First-principles data

[r2SCAN+rVV10] cubic SrPd2(100) deposited on monoclinic InGa3N4(010) [wurtzite (11-20)]: shortest distance across = 2.11 Å, interface dipole = -0.84 eV